W2Nb3B6 [Cmmm, #65] | DFT-r2SCAN | cell volume: 228.6 Å³ | number of atoms in the cell: 22
ScHI2 [R3m, #160] | HSE06+D3(BJ) | conventional cell volume (hexagonal axes, 12 atoms): 265.8 Å³
YTaO4 [I41/amd] | r2SCAN+rVV10 | cell volume: 347.8 Å³ | number of atoms in the cell: 24 | volume per atom: 14.49 Å³
Rb4GeP4S12 [C2/c, #15] | BLYP | cell volume: 2897 Å³ | number of atoms in the cell: 84 | volume per atom: 34.49 Å³